DFT results

r²SCAN run on intermetallic Sr2Pt7Al12 (P-6) finished: formation energy from the elements = -1.00 eV/atom
r²SCAN run on intermetallic Sr3In4Pb (Cmcm), (100) surface, Sr3In4Pb termination above Sr3In4Pb finished: scalar surface stress ½ Tr f (positive if tensile) = 0.5 N/m
r²SCAN run on Sc4B3C4 (Cmmm) finished: bulk modulus B0 = 153 GPa
r²SCAN run on cubic Laves phase PuAl2 finished: imaginary part of the interband dielectric function at 3 eV = 18, imaginary part of the interband dielectric function at 5 eV = 8.9
r2SCAN+rVV10 shifted to the HSE06 gap run on strontium silver telluride (SrAg2Te2) (P-3m1) finished: static refractive index n(0) = 2.76, optical dielectric constant = 7.61, index of refraction n for 589 nm light = 3.14, long-wavelength birefringence = 0.009, refractive-index anisotropy at 589 nm = 0.065, direct absorption onset at α = 1 μm⁻¹ = 1.86 eV
r2SCAN+rVV10 run on Au1 Br1 I1 (P-1) finished: density of states at the Fermi level with spin-orbit coupling = 0.51 per eV per atom
r2SCAN with HSE06 band edges run on Hf2 N2 O1 (P1), native Hf interstitial (Hf_i), in the growth that favours it most (remark: further charges may be stable) finished: E_f(q = +4, EF = E_VBM) = -2.09 eV, E_f(q = +3, EF = E_VBM) = -0.33 eV, E_f(q = +2, EF = E_VBM) = 1.78 eV, E_f(q = +1, EF = E_VBM) = 4.47 eV, E_f(q = 0, EF = E_VBM) = 7.36 eV, E_f(q = -1, EF = E_VBM) = 10.53 eV
r²SCAN run on Li3AmAs2 (P-3m1) finished: electric field gradient Vzz at As = 2.81 ×10²¹ V/m², EFG asymmetry parameter η at the As site = 0.00, As NQCC (absolute value) = 21.2 MHz, maximum arsenic nuclear quadrupole resonance (NQR) frequency = 10.6 MHz